DFT results

| Crystal | Symmetry | Theory | Computed Eg (with SOC) [eV] |
|---|---|---|---|
| Cs4Rb3NaBr8 | R-3m, rhombohedral | HSE | 5.20 |
| Hf3MnB7 | Cmcm, orthorhombic | r²SCAN | 0.00 |